Computed values

crystal  symmetry  case  method  remark  static dielectric constant κ
CAs2O5  #1  -  r2SCAN and r2SCAN+rVV10  -  7.2
SrCa2ZnF8  #10  -  r2SCAN  -  10.7
NaInSi2O6 clinopyroxene  -  -  r2SCAN  -  7.3
NaNCO  #160  -  PBEsol  -  4.4
Fe3B7O14  Cc  -  r2SCAN+U and HSE06  -  7.2
Ni2Sc2O7  #227  -  r2SCAN+U  -  21.1
LaPtSbO6  #149  -  r2SCAN  -  13.2
MgZnCdSe3  #1  -  PBEsol  -  9.4
La6MgGe2Se14  #143  -  r2SCAN and r2SCAN+rVV10  -  16.3
Rh2O3(II)-type In2O3  -  +4.5% equibiaxial strain in (001), other strain components zero  r2SCAN  doubtful  18.5
SrCaSn2N4  #99  -  r2SCAN+D3(BJ)-ATM  -  53.8
KGaO2  #194  -  r2SCAN  -  11.0
K3HCl2  #164  +1.5% [11-20] uniaxial strain, lateral dimensions fixed  r2SCAN  -  5.9
SrCa2PbSe4  #10  -  r2SCAN  -  19.0
BOS  #1  -  r2SCAN and r2SCAN+rVV10  -  4.8
SrCa2SbN  #123  -  r2SCAN  -  27.4